r2SCAN run on monoclinic double perovskite Sr2CaMoO6 finished: cell volume = 276.0 Å³, number of atoms in the cell = 20, volume per atom = 13.80 Å³